Calculated properties

Formula & Symmetry & System & Functional & Result \\
\hline
Ni3Sb2Se2 & No. 12 & 121Sb Mössbauer effect & r2SCAN & isomer shift (IS) at the Sb site relative to InSb -0.96 mm/s; Sb quadrupole coupling constant -5.70 mm/s; main component Vzz of the EFG tensor at Sb 13.0 ×10²¹ V/m²; asymmetry parameter of the electric field gradient at Sb 0.56 \\
Nb6GeSb & Pm-3 & 121Sb Mössbauer spectrum & r2SCAN & isomer shift (IS) at the Sb site relative to InSb 3.31 mm/s; Sb quadrupole coupling constant 0.00 mm/s \\